Within DFT-r2SCAN, rhombohedral K₄CdSbAs(101̄1) (R3m) is found to have a surface energy of 0.19 J/m2.

The (106) surface of CuZnGaS3 (I212121) was studied in DFT-r2SCAN, where its surface energy equals 0.58 J/m2.

Within DFT-r2SCAN, tetragonal Ir₂Co(110) (I4/mmm) (thickness t = 9.4 Å) is found to have a surface energy of 2.97 J/m2.

tetragonal NiIr(112) (I4₁/amd) (top layer NiIr, then NiIr) was studied in DFT-r2SCAN, where its surface energy equals 2.36 J/m2.

Within DFT-r2SCAN, the (001) surface of SrCuScS3 (Cmcm) is found to have a surface energy of 0.68 J/m2.

Within r2SCAN+rVV10, trigonal Pb₂GeTeSe₂(112̄0) (P3m1) is found to have a surface energy of 0.48 J/m2.

orthorhombic TlAg₄₇S₂₄(001) (Amm2) (same facet, different termination) was studied in DFT-r2SCAN, where its surface energy equals 0.28 J/m2.

Within SevenNet-0 (machine-learned potential), the (100) surface of HfCo2B2 (I4/mmm) (6.8 Å film) is found to have a surface energy of 2.56 J/m2.